Simulation summary

compound, space group, theory, remark, result
B3AsO6, Cc, r2SCAN+rVV10, -, volume of the conventional unit cell 463.2 Å³; number of formula units Z 4
ScMnGe, Pnma, HSE06, not the ground state, volume of the conventional unit cell (Z = 4) 218.5 Å³; volume per atom 18.21 Å³
CrIr3, Pm-3m, MACE-MPA-0 (machine-learned potential), -, volume of the conventional unit cell (Z = 1) 56.03 Å³
WVN2, P3m1, r2SCAN, -, volume of the conventional unit cell 45.00 Å³; number of formula units Z 1; volume per atom 11.25 Å³
Ag3B2, P-3, r2SCAN, -, volume of the conventional unit cell 856.7 Å³; number of atoms in the cell 65
Ga2AlN2P, P63mc, r2SCAN+rVV10, -, volume of the conventional unit cell 166.6 Å³; number of atoms in the cell 12; volume per atom 13.89 Å³
Ba2TiSnO6, P4mm, PET-MAD-S 1.6 (machine-learned potential), -, volume of the conventional unit cell 135.7 Å³; number of atoms in the cell 10; volume per atom 13.57 Å³
Cd2Hg2S3Se, Pm, PBEsol, -, volume of the conventional unit cell 207.7 Å³; number of atoms in the cell 8
Ca2Cl3Br, P-6m2, r2SCAN, -, volume of the conventional unit cell 210.6 Å³; number of atoms in the cell 6; volume per atom 35.10 Å³
LaCuAs2, R-3m, TM, -, "volume of the conventional unit cell (hexagonal axes, Z = 3) 245.0 Å³"
BaAsF, Cmcm, SevenNet-l3i5 (machine-learned potential), doubtful: it relaxed to a cell whose proportions differ from the given one's by over 8%, volume of the conventional unit cell 289.4 Å³; number of formula units Z 4
Hf2GaB6, P6/mmm, HSE06, -, volume of the conventional unit cell 87.44 Å³; number of formula units Z 1; volume per atom 9.716 Å³
CoPt2, C2/m, r2SCAN, -, volume of the conventional unit cell (24 atoms) 338.9 Å³; volume per atom 14.12 Å³
LaOH, Fddd, MACE-MPA-0 (machine-learned potential), -, volume of the conventional unit cell (Z = 16) 825.4 Å³
SrCu2F6, Pbcn, r2SCAN, -, volume of the conventional unit cell (Z = 4) 480.2 Å³
Y3IrO, R-3c, SevenNet-0 (machine-learned potential), -, "volume of the conventional unit cell (hexagonal axes, Z = 6) 614.6 Å³"